Calculated properties

* B2OS2 [Cmc21]: Slack's formula on r2SCAN's elastic constants κL (Slack, 300 K) 42.1 W/mK